DFT results

DFT-r2SCAN gives Mg3ZnO4 [Cmmm, orthorhombic] an RMS atomic displacement (O, a axis, 298 K) of 0.065 Å, an rms vibrational amplitude of O in the b direction at 298 K of 0.065 Å and a root mean square atomic displacement (O, ∥ c, 298 K) of 0.065 Å.

DFT-r2SCAN predicts that Sr2CaRh4Sn3 [P-4m2, tetragonal] has a bulk elastic modulus of 87 GPa.

DFT-PBEsol gives ScInN2 [Pmm2, orthorhombic] (3/3 superlattice) an effective mass of electrons of 0.25 m_0.

DFT-r2SCAN gives the (100) facet of TmAu3 [Pmmn, orthorhombic] (TmAu3 termination above TmAu3) an E_surf of 1.09 J m-2.

DFT-HSE06 gives the (100) facet of melilite-type Sr2ZnGe2OS6 (S termination above Sr, from the bulk band edges) a surface ionization potential (IP) of 7.53 eV.

DFT-HSE06 predicts that SrPt3Ge2 [P6/mmm, hexagonal] has a calculated band gap Eg of 0.00 eV.

DFT-r2SCAN gives Mg4Ag5Ga2 [C2/m, monoclinic] a Ga-site Vzz of 4.04 ×10²¹ V/m², a gallium electric field gradient (EFG) asymmetry parameter of 0.00, a size of the Ga NMR quadrupolar coupling CQ of 16.7 MHz and a highest NQR transition frequency for Ga of 8.34 MHz.

PBEsol+DMFT predicts that MnPd2Al4 [R-3m, rhombohedral] (using the MnNi2Al4 cell parameters) has a maximum long-time d-shell magnetic moment in the paramagnetic phase of 1.415 Bohr magnetons, a largest instantaneous d-shell magnetic moment of 2.246 Bohr magnetons and a quasi-particle mass in units of the bare band mass of 2.234.

r²SCAN+U predicts that Fe7Nb(PO4)12 [P1, triclinic] has a calculated band gap Eg of 0.00 eV.

DFT-r2SCAN gives the (11-20) surface of MgHg3Te4 [R3m] (6.9 Å film) an E_surf of 0.22 J m-2.

r²SCAN+rVV10 with the gap of G₀W₀@r²SCAN, with independent particles predicts that Ag2Pb2Te2Se [R-3m, rhombohedral] (gap: G0W0, wavelength: 365, period: 100, width: 30, height: 150) has a refractive index n of the film at 365 nm of 3.14 and an optical constant k of the film at 365 nm of 3.50.

DFT-r2SCAN predicts that Bi3RhO7 [C2221, orthorhombic] has a DOS(EF) of 0.46 per eV per atom.